Simulation summary

strained cells' levels (r²SCAN, without spin-orbit coupling) run on PdAu2Si2Se6 [Pbam], temperature: 900, bands: hse06, carriers: holes, doping: 19 finished: holes' deformation potential = 2.4 eV